rVV10 predicts that C14H14N4O4 (P-1) has a calculated band gap of 1.6 eV.

PET-OMat-S+D3(BJ) (machine-learned potential) gives Mg1 Se2 Zn1 (Pna2_1, no. 33) a volume of 24 Å³ per atom.

r2SCAN+rVV10 predicts that Cd1 Hg2 Te3 (Cc, no. 9) has a shear modulus of 13 GPa and a Young's modulus of 36 GPa.

r2SCAN+rVV10 gives Cs3 Np1 Pr3 S8 (R-3m, no. 166) a mean Bader charge (Cs) of 0.81 e, a mean Bader charge (Pr) of 1.97 e, a mean Bader charge (Np) of 2.05 e and a mean Bader charge (S) of -1.30 e.

r2SCAN and r2SCAN+rVV10 gives Rb3Sb2Br9 (P-3m1) (remark: has imaginary modes) an electronic permittivity of 4.26, a refractive index of 2.06, a birefringence of 0.014, a reflectance below the gap of 0.121, an electronic polarisability of 61.9 Å³ per formula unit and a highest polar longitudinal frequency of 212 cm-1.

r²SCAN gives LaH3 (Fm-3m) an electron density of states mass of 3.2 m_e, an effective density of conduction states at 300 K of 1.4e+20 per cm³, a distance to the next conduction band of 0.00 eV, a hole mass of 0.24 m_e, a hole density of states mass of 0.23 m_e and an effective density of valence states at 300 K of 2.8e+18 per cm³.

In the lab, BaTe (cubic, Fm-3m) shows a surface ionisation energy of 4.8 eV (298 K, photoelectric threshold). r2SCAN+rVV10 predicts that the (100) B1 BaTe surface (top layer BaTe, then BaTe, from the bulk band edges) has a surface ionization energy of 4.6 eV.

HSE gives SrMg3Ag2 (P6/mmm) (remark: doubtful: it includes the strain energy of another functional's geometry) a formation energy of -0.2 eV per atom.

WC predicts that the (0001) B1 Mg3 N3 surface (P6_3/m, no. 176) (film 8.9 angstroms in thickness) (remark: doubtful: it includes the strain energy of another functional's geometry) has a surface energy of 0.7 J/m².

HSE gives Tl2PBi (I-42d) (+4.5% shear strain between [001] and [110]) a calculated band gap of 0.0 eV.

r²SCAN gives Ag1 Ga2 Mg2 (P4/mbm, no. 127) an elastic constant (C11) of 120 GPa, an elastic constant (C12) of 56.5 GPa, an elastic constant (C13) of 34.7 GPa, an elastic constant (C33) of 100 GPa, an elastic constant (C44) of 17.9 GPa and an elastic constant (C66) of 35.8 GPa.

r2SCAN+rVV10 gives zirconium niobium lanthanum oxide glass (Nb/(Zr+Nb+La) = 0.3, La/(Zr+Nb+La) = 0.2) (remark: a learned potential made the glass) a density of 5.46 g/cm³.